Simulation summary

SiTe (silicon monotelluride) (Cmc2_1, No. 36) / r²SCAN+rVV10 and r²SCAN / largest shear thickness coupling k2 3.5 % / largest clamped film e31f 0.29 C/m² / largest harvesting figure 0.9 GPa
Zn2NF (zinc nitride fluoride) (I-42d, No. 122) / r2SCAN / largest shear thickness coupling k2 0.2 % / largest clamped film e31f 0.14 C/m² / largest harvesting figure 0.19 GPa
Sr-åkermanite (strontium magnesium disilicate) / r2SCAN / largest shear thickness coupling k2 0.1 % / largest clamped film e31f 0.15 C/m² / largest harvesting figure 0.4 GPa
CdSnAsP (I212121) / r²SCAN+rVV10 and r²SCAN / largest shear thickness coupling k2 0.1 % / largest clamped film e31f 0.08 C/m² / largest harvesting figure 0 GPa
CaMgTi2O6 (calcium magnesium titanium oxide) (R3, No. 146) / r2SCAN / largest shear thickness coupling k2 1.8 % / largest clamped film e31f 0.80 C/m² / largest harvesting figure 3.3 GPa
NaSr3Be3(BO3)3F4 (R3m) / r2SCAN / largest shear thickness coupling k2 12.4 % / largest clamped film e31f 1.05 C/m² / largest harvesting figure 13.3 GPa
BiInSe2 (bismuth indium selenide) (R3m, No. 160) / r²SCAN+rVV10 and r²SCAN / largest shear thickness coupling k2 12.9 % / largest clamped film e31f 0.76 C/m² / largest harvesting figure 0.9 GPa
Ba4Ga4SnSe12 (barium gallium tin selenide) (P-42_1c, No. 114) / r²SCAN+rVV10 and r²SCAN / largest shear thickness coupling k2 0.3 % / largest clamped film e31f 0.18 C/m² / largest harvesting figure 0.31 GPa
Ag2NiVS4 (P-42m) / r²SCAN+U and HSE06 / largest shear thickness coupling k2 0.4 % / largest clamped film e31f 0.07 C/m² / largest harvesting figure 0.09 GPa